{"compound": "InSe(0001) [P-6m2] with a rhombohedral MoB2(01-12) overlayer", "method": "r2SCAN+rVV10", "minimum distance across the interface d_min [angstrom]": 2.58, "interface dipole potential [eV]": -0.25}
{"compound": "InS", "space_group": "Pnnm", "system": "S migration by the vacancy mechanism, charge: -2, path: the easiest", "method": "r2SCAN on a learned potential's paths", "migration barrier [eV]": 0.62}
{"compound": "WTeSe", "space_group": "P6_3/mmc", "system": "random alloy", "method": "HSE06 hybrid DFT", "computed electronic band gap Eg with SOC included [eV]": 1.31, "computed minimum direct band gap [eV]": 1.72, "computed band gap bowing parameter [eV]": 0.02}
{"compound": "CaHoNi2As2", "space_group": "P6_3/mmc", "system": "double counting: fixed, bands: r2scan, kelvin: 600", "method": "r2SCAN+DMFT at 600 K with no U on the anions and a fixed double counting", "remark": "4f levels left out", "smaller of the magnetic-ion shares of the valence and conduction band edge states in DMFT, taken as 0 when no gap exists or a wide band sets it [%]": 0.00}
{"compound": "Al3P2Sb", "space_group": "I-4m2", "system": "+2% uniaxial strain along [001]", "method": "r2SCAN meta-GGA", "lowest zone-center optical phonon frequency (negative if imaginary) [cm^-1]": 89.56, "directionally averaged lattice thermal conductivity κL at room temperature [W/(m K)]": 33.95, "in-plane (⊥ c) lattice thermal conductivity at room temperature [W/(m K)]": 39.69, "lattice thermal conductivity (κxx + κyy + κzz)/3 at room temperature with one isotope per element [W/(m K)]": 34.48}
{"compound": "K2Ca(TeO3)2", "space_group": "R-3m", "method": "r2SCAN meta-GGA", "average volume per atom [Å³ per atom]": 18.4}
{"compound": "Li3BiO(OH)4·2H2O", "space_group": "P-1", "method": "r2SCAN+rVV10", "convex hull distance ΔE_hull [meV atom⁻¹]": 22, "cohesion energy [eV/atom]": 3.81, "density ρ [g/cc]": 3.81, "SOC-corrected formation energy [eV/atom]": -1.361}
{"compound": "SrCaP2", "space_group": "P-62m", "system": "Si on P's site, site 2e at 0 0 0.19", "method": "r2SCAN+rVV10 with HSE06 band edges", "free-to-bound emission linewidth at room temperature (hole capture in charge state -1) [eV]": 0.27}
{"compound": "Zr2Mo2C3", "space_group": "R-3m", "method": "PET-OMat-S (machine-learned potential)", "lowest zone-center optical phonon frequency (negative if imaginary) [cm^-1]": 100.1}
{"compound": "MgPtCuIn", "space_group": "F-43m", "method": "PET-OMAD-S (machine-learned potential)", "K0 [GPa]": 114}
{"compound": "orthorhombic ZnGeN2(010) with a cubic TmTl(110) overlayer", "method": "r2SCAN+rVV10", "minimum distance across the interface d_min [angstrom]": 2.13, "interface dipole potential [eV]": -1.12}
{"compound": "Hf3S3Se2Te", "space_group": "P3m1", "system": "+2.25% biaxial strain in the (0001) plane", "method": "rev-vdW-DF2", "electronic density of states near the Fermi level (within about 0.2 eV) [states/eV per atom]": 0.180, "E(ε) − E(0) [meV atom⁻¹]": 10.07, "mean in-plane stress σ∥ (positive = tensile) [GPa]": 2.951}
{"compound": "HgGa4As4Se", "space_group": "R3m", "system": "(11-20) facet, HgGa4As4Se termination above HgGa4As4Se, from the bulk band edges", "method": "HSE06 hybrid DFT", "surface ionisation energy [eV]": 5.34}
{"compound": "CuMg2AlS4", "space_group": "Pmn21", "system": "partner: Ag(001)", "method": "r2SCAN+rVV10", "Wad on Ag(001) (r²SCAN+rVV10) [J/m²]": 0.87, "adhesion-to-cohesion ratio for contact with silver (001) at the r²SCAN-rVV10 level": 0.34}
{"compound": "HfCoPtZn", "space_group": "F-43m", "method": "r2SCAN with spin–orbit coupling", "orbital moment of Co for a-axis magnetisation [Bohr magnetons]": 0.051, "orbital moment of Pt for a-axis magnetisation [Bohr magnetons]": 0.031, "Co orbital moment for magnetization along the b axis [Bohr magnetons]": 0.051}
{"compound": "Al2PSb", "space_group": "R3m", "system": "(11-20) facet, 4.1 Å film", "method": "DFT-LDA", "surface EA [eV]": 3.96}
{"compound": "VRhCo4", "space_group": "F-43m", "method": "DFT (PBEsol)", "remark": "doubtful", "elastic stiffness c44 [GPa]": 98.76, "largest local magnetic moment (spin contribution) [Bohr magnetons]": 1.497, "Voigt-Reuss-Hill Poisson ratio ν_VRH": 0.316, "longitudinal sound velocity vl (polycrystalline) [km s⁻¹]": 6.146, "transverse sound velocity vt of the polycrystalline aggregate [km s⁻¹]": 3.191, "ΘD (elastic) [K]": 471.7}
{"compound": "Sr2Au5Ge", "space_group": "I4mm", "method": "r2SCAN meta-GGA", "N(EF) [per eV per atom]": 0.26}
{"compound": "Sn2IF3", "space_group": "Cmcm", "method": "r2SCAN meta-GGA", "EFG Vzz (Sn) [×10²¹ V/m²]": -14.8, "asymmetry parameter η of the Sn EFG tensor": 0.25, "EFG Vzz (I) [×10²¹ V/m²]": -2.87, "asymmetry parameter η of the I EFG tensor": 0.92, "magnitude of the I quadrupole coupling constant [MHz]": 47.8, "highest NQR transition frequency for I [MHz]": 12.8}
{"compound": "K2AcNb2O7", "space_group": "I4/mmm", "method": "r2SCAN meta-GGA", "closest Nb–O contact distance [angstrom]": 1.84, "closest K–O contact distance [angstrom]": 2.72, "closest Ac–O contact distance [angstrom]": 2.75}
{"compound": "Y2Sb", "space_group": "P4/nmm", "method": "HSE06 hybrid DFT", "formation enthalpy [eV/atom]": -0.99}
{"compound": "Ti2TaZn3", "space_group": "P4/mmm", "method": "r2SCAN meta-GGA", "net magnetization [μB per atom]": 0.00}
{"compound": "Y2ScZnO", "space_group": "P4/mmm", "method": "r2SCAN meta-GGA", "width of the photon-energy range with hyperbolic dispersion [eV]": 0.00, "interband ε2 averaged over 800–2500 nm": 18}
{"compound": "CuIn24As7Te24", "space_group": "P1", "method": "r2SCAN+rVV10", "K0 [GPa]": 32}
{"compound": "hexagonal Er(0001) with a monoclinic MoO2(010) overlayer", "method": "r2SCAN+rVV10", "separation work [J/m²]": 3.86, "minimum distance across the interface d_min [angstrom]": 2.13, "contact potential difference V_CPD [eV]": 2.81}
{"compound": "Cs3HS2O8", "space_group": "C2/m", "method": "HSE06 hybrid DFT", "computed band gap Eg [eV]": 7.24}
{"compound": "trigonal Si3N4(10-10) on an orthorhombic GdScO3(100) substrate", "method": "r2SCAN+rVV10 with HSE06 band edges", "remark": "4f levels left out", "valence band offset ΔEv (positive if lower in GdScO3) [eV]": 1.87, "conduction band offset ΔEc (positive if lower in GdScO3) [eV]": 1.73}
{"compound": "Hf2Fe2Co5", "space_group": "Fmmm", "method": "r2SCAN meta-GGA", "mean atoms-in-molecules (AIM) basin volume for Hf [Å^3]": 13.2, "mean atoms-in-molecules (AIM) basin volume for Fe [Å^3]": 12.2, "mean atoms-in-molecules (AIM) basin volume for Co [Å^3]": 13.5}
{"compound": "TiO2(112) [I4_1/amd] with a cubic GaP(100) overlayer", "method": "r2SCAN+rVV10", "separation work [J/m²]": 1.43, "minimum distance across the interface d_min [angstrom]": 1.94, "interface dipole potential [eV]": 0.515}
{"compound": "Sr2MgIn3Sn4", "space_group": "P-4m2", "method": "r2SCAN meta-GGA", "ε′(633 nm)": 9.1, "ε2 at 633 nm": 28}
{"compound": "Zr4Pb3CN", "space_group": "P6_3mc", "method": "r2SCAN meta-GGA", "density ρ [g/cc]": 9.08, "energy relative to the most stable decomposition products [meV atom⁻¹]": 71, "cohesion energy [eV/atom]": 5.64, "electronic density of states at the Fermi level N(EF) [per eV per atom]": 0.43}
{"compound": "Co3SiTe4", "space_group": "I-42m", "method": "PET-OMat-S (machine-learned potential)", "lowest zone-center optical phonon frequency (negative if imaginary) [cm^-1]": 54.30}